Calculated properties

## MoP2O7 (space group P21)
r²SCAN+U results
energy above the convex hull: 0.0 meV/atom
ρ_calc: 3.25 g/cm^3

## AuGaCr4S8 (space group No. 216)
r2SCAN results
energy above the convex hull: 7 meV/atom
cohesive energy Ec: 4.05 eV atom⁻¹
ρ_calc: 4.75 g/cm^3
formation energy E_f calculated with spin–orbit coupling (SOC): -0.921 eV atom⁻¹

## Rb2KUF6 (space group No. 14)
r²SCAN+U results
energy above the convex hull: 37 meV/atom
ρ_calc: 4.42 g/cm^3

## KMn2VCl8 (space group No. 12)
r²SCAN+U+rVV10 results
energy above the convex hull: 83 meV/atom
ρ_calc: 2.67 g/cm^3